With mBEEF, we obtain for Mg6PtAg2 (space group P-3m1) (remark: doubtful: it includes the strain energy of another functional's geometry) a formation energy of -0.37 eV/atom.
Calculations on Ga6RhSr (space group P4/mmm) with r2SCAN yield a resistivity times mean free path along worst axis of 26.5 ×10⁻¹⁶ Ω m².
With r2SCAN, we obtain for BaPd2Zn9 (space group I41/amd) a mean Bader basin volume (Ba) of 24.7 Å³, a mean Bader basin volume (Pd) of 19.5 Å³ and a mean Bader basin volume (Zn) of 15.3 Å³.
Calculations on rock-salt GaN (space group Fm-3m) with HSEsol+SOC yield a calculated band gap of 1.99 eV. In the lab, GaN (adamantine) shows a band gap of 3.4 eV (300 K).
With PBEsol, we obtain for ordered GaAl0.5In0.5NAs (space group Pm) a density of states within about 0.4 eV of the Fermi level of 0.037 states/eV per atom, a shear modulus (Hill average) of 53.06 GPa, a Young's modulus (Hill average) of 135.6 GPa, a highest zone-centre vibration of the computed cell of 640.0 cm⁻¹, an energy of mixing from GaAlNAs and GaInNAs in the Pmn21 structure of 9.665 meV/atom and a Poisson's ratio (Hill average) of 0.278.
Calculations on MnO5S (space group Pnma) with r²SCAN+U yield an electrons per atom (filled shells, Mn 3d) of 4.8, a band centre from the valence band top (filled shells, Mn 3d) of -4.30 eV, an electrons per atom (filled shells, S 3p) of 1.2, a band centre from the valence band top (filled shells, S 3p) of -7.67 eV, an electrons per atom (filled shells, O 2p) of 4.8 and a band centre from the valence band top (filled shells, O 2p) of -3.96 eV.
With r²SCAN+U, we obtain for AlO12Pu3Rb2 (space group C2/m) a volume of 16.4 Å³/atom.
Calculations on the (100) surface of Mg27PoSe26 (space group Fm-3m) with r2SCAN yield a surface energy of 0.36 J/m2.